We ran DFT-r2SCAN on CoSnSi$_{2}$ [Pmmn] and found that its volume of the conventional unit cell is 1292 Å³ and its number of atoms in the cell is 80.
We ran DFT-r2SCAN on Be$_{2}$P$_{3}$O$_{6}$F$_{7}$ [R32] and found that its volume of the conventional unit cell (hexagonal axes, Z = 3) is 1033 Å³.
When HfSi$_{5}$Ge$_{5}$C [Cm] is calculated with PET-OMAD-S (machine-learned potential), the volume of the conventional unit cell (24 atoms) is 479.2 Å³.
We ran PET-OMat-S+D3(BJ) (machine-learned potential) on defect stannite zinc thiogallate and found that its volume of the conventional unit cell is 285.3 Å³ and its number of atoms in the cell is 14.